Calculated properties

With r2SCAN+D4, we obtain for Zr2Te3 in R3m a cell volume V (hexagonal axes, 15 atoms) of 429.1 Å³.